compound, space group, case, method, remark, result, measured
trigonal gallium aluminum nitride GaAl₂N₃, P3m1, -, PBEsol on HSE06 bands+SOC, -, electron mobility at 300 K (mean over directions) 473.8 cm²/(V s); electron mobility at 300 K (in the basal plane) 470.9 cm²/(V s); electron mobility at 300 K (along c) 479.5 cm²/(V s); hole mobility at 300 K (mean over directions) 31.29 cm²/(V s); hole mobility at 300 K (in the basal plane) 45.75 cm²/(V s); hole mobility at 300 K (along c) 2.360 cm²/(V s), -
3R-silver indium oxide, -, at 4 GPa, PBEsol on HSE06 bands+SOC, -, electron mobility at 300 K (mean over directions) 326.8 cm²/(V s); electron mobility at 300 K (in the basal plane) 283.2 cm²/(V s); electron mobility at 300 K (along c) 413.9 cm²/(V s); hole mobility at 300 K (mean over directions) 22.02 cm²/(V s); hole mobility at 300 K (in the basal plane) 23.69 cm²/(V s); hole mobility at 300 K (along c) 18.67 cm²/(V s), "AgInO2 (delafossite, R-3m): electron mobility 1.4 cm²/(V s) (film, 3.3e+20 carriers per cm³, 298 K, Hall mobility, n-type, Sn doped), electron mobility 1.4 cm²/(V s) (film, 3.3e+20 carriers per cm³, 298 K, Hall mobility, Sn-doped, degenerate n-type)"
chalcopyrite-type LiPN₂, -, -1% uniaxial strain along [100], PBEsol on HSE06 bands+SOC, -, "electron mobility at 300 K (mean over directions) 307.2 cm²/(V s); electron mobility at 300 K (along the stress) 305.6 cm²/(V s); electron mobility at 300 K (across the stress, on average) 308.0 cm²/(V s)", -
rocksalt barium monosulfide, Fm3̄m, -1% biaxial strain in the (001) plane, PBEsol on HSE06 bands+SOC, -, "electron mobility at 300 K (mean over directions) 42.94 cm²/(V s); electron mobility at 300 K (in the strained plane, on average) 42.75 cm²/(V s); electron mobility at 300 K (normal to the strained plane) 43.33 cm²/(V s)", -
HfPtSi, F-43m, -0.75% biaxial strain in the (111) plane, PBEsol on HSE06 bands+SOC, -, "electron mobility at 300 K (mean over directions) 57.14 cm²/(V s); electron mobility at 300 K (in the strained plane, on average) 55.26 cm²/(V s); electron mobility at 300 K (normal to the strained plane) 60.90 cm²/(V s); hole mobility at 300 K (mean over directions) 168.9 cm²/(V s); hole mobility at 300 K (in the strained plane, on average) 205.9 cm²/(V s); hole mobility at 300 K (normal to the strained plane) 95.10 cm²/(V s)", -
MoSi2-type OsAl₂, -, -0.5% biaxial strain in the (110) plane, PBEsol on HSE06 bands+SOC, -, "electron mobility at 300 K (mean over directions) 111.1 cm²/(V s); electron mobility at 300 K (in the strained plane, on average) 115.3 cm²/(V s); electron mobility at 300 K (normal to the strained plane) 102.9 cm²/(V s)", -
rocksalt barium monoselenide, -, at 1 GPa, PBEsol on HSE06 bands+SOC, -, electron mobility at 300 K (mean over directions) 43.66 cm²/(V s), -
trigonal ordered Ga₀.₅Al₀.₅P, P3m1, -1% uniaxial strain along [0001], PBEsol on HSE06 bands+SOC, -, "electron mobility at 300 K (mean over directions) 319.7 cm²/(V s); electron mobility at 300 K (along the stress) 295.1 cm²/(V s); electron mobility at 300 K (across the stress, on average) 331.9 cm²/(V s); hole mobility at 300 K (mean over directions) 152.7 cm²/(V s); hole mobility at 300 K (along the stress) 116.9 cm²/(V s); hole mobility at 300 K (across the stress, on average) 170.6 cm²/(V s)", -
ZB indium monophosphide, -, -, PBEsol on HSE06 bands+SOC, -, "electron mobility at 300 K (mean over directions) 3666 cm²/(V s); electron mobility at 300 K (along the stress) 3666 cm²/(V s); electron mobility at 300 K (across the stress, on average) 3666 cm²/(V s); hole mobility at 300 K (mean over directions) 169.7 cm²/(V s); hole mobility at 300 K (along the stress) 169.7 cm²/(V s); hole mobility at 300 K (across the stress, on average) 169.7 cm²/(V s)", "electron mobility 4600 cm²/(V s) (cubic, -43m, 300 K, undoped), hole mobility 150 cm²/(V s) (cubic, 300 K)"
tetragonal ordered Mg₀.₅Zn₀.₅O, P4/mmm, -, PBEsol on HSE06 bands+SOC, doubtful, "electron mobility at 300 K (mean over directions) 316.4 cm²/(V s); electron mobility at 300 K (in the basal plane) 316.1 cm²/(V s); electron mobility at 300 K (along c) 316.9 cm²/(V s); electron mobility at 300 K (in the strained plane, on average) 316.1 cm²/(V s); electron mobility at 300 K (normal to the strained plane) 316.9 cm²/(V s)", -
orthorhombic ordered Sn₀.₅Si₀.₅O₂, Cmmm, -, PBEsol on HSE06 bands+SOC, -, electron mobility at 300 K (mean over directions) 311.4 cm²/(V s), -
rock-salt MgSe, Fm-3m, -1.5% uniaxial strain along [110], PBEsol on HSE06 bands+SOC, -, "electron mobility at 300 K (mean over directions) 150.8 cm²/(V s); electron mobility at 300 K (along the stress) 145.0 cm²/(V s); electron mobility at 300 K (across the stress, on average) 153.6 cm²/(V s); hole mobility at 300 K (mean over directions) 35.67 cm²/(V s); hole mobility at 300 K (along the stress) 61.40 cm²/(V s); hole mobility at 300 K (across the stress, on average) 22.80 cm²/(V s)", -
B1 magnesium monoxide, -, +2.25% shear strain between [001] and [110], PBEsol on HSE06 bands+SOC, -, electron mobility at 300 K (mean over directions) 291.6 cm²/(V s), unstrained MgO (Fm-3m): electron mobility 10 cm²/(V s)
Zr2N2S, P-3m1, +2% biaxial strain in the (0001) plane, PBEsol on HSE06 bands+SOC, -, "electron mobility at 300 K (mean over directions) 180.0 cm²/(V s); electron mobility at 300 K (in the strained plane, on average) 212.5 cm²/(V s); electron mobility at 300 K (normal to the strained plane) 114.9 cm²/(V s); hole mobility at 300 K (mean over directions) 177.6 cm²/(V s); hole mobility at 300 K (in the strained plane, on average) 164.2 cm²/(V s); hole mobility at 300 K (normal to the strained plane) 204.3 cm²/(V s)", -
InGaN2, R3m, -, PBEsol on HSE06 bands+SOC, -, "electron mobility at 300 K (mean over directions) 2591 cm²/(V s); electron mobility at 300 K (in the basal plane) 2488 cm²/(V s); electron mobility at 300 K (along c) 2797 cm²/(V s); electron mobility at 300 K (along the stress) 2797 cm²/(V s); electron mobility at 300 K (across the stress, on average) 2488 cm²/(V s); hole mobility at 300 K (mean over directions) 85.50 cm²/(V s)", -
2H-aluminium nitride, -, -0.75% uniaxial strain along [11-20], PBEsol on HSE06 bands+SOC, -, "electron mobility at 300 K (mean over directions) 805.5 cm²/(V s); electron mobility at 300 K (along the stress) 914.9 cm²/(V s); electron mobility at 300 K (across the stress, on average) 750.8 cm²/(V s); hole mobility at 300 K (mean over directions) 64.18 cm²/(V s); hole mobility at 300 K (along the stress) 23.72 cm²/(V s); hole mobility at 300 K (across the stress, on average) 84.40 cm²/(V s)", "unstrained AlN (P63mc): electron mobility 425 cm²/(V s), hole mobility 14 cm²/(V s) (298 K)"